formula & space group & functional & result \\
\hline
orthorhombic SnGe$_{2}$Se$_{3}$ & Immm & WC & unit-cell volume 288.7 Å³; number of atoms in the cell 12 \\
cubic KF & Fm$\bar{3}$m & r2SCAN+D4 & volume of the unit cell (Z = 4) 149.1 Å³ \\